DFT (r2SCAN) gives Hf6ZnBi2 (P-62m) a G-modulus of 60.8 GPa, an E-modulus of 155 GPa, a lateral contraction ratio ν of 0.28, a crystal density of 13.1 g/cm^3, a B of 114 GPa and a universal anisotropy index A^U of 0.14.
DFT (r2SCAN) predicts that CaGa2NiPd (I-4m2) has a CIELAB lightness L* of 82, a CIE a* of -1, a b* coordinate in CIELAB colour space of 6 and a CIELAB chroma C* of 7.
DFT (r2SCAN) gives the (11-20) surface plane of MgCN2 (magnesium cyanamide) (R-3m) (t_film = 8.2 Å) a surface formation energy of 0.81 J m-2.
r2SCAN-L predicts that As2CeRu2 (I4/mmm) ((001) in-plane biaxial strain of +2%) has a calculated energy band gap of 0.00 eV.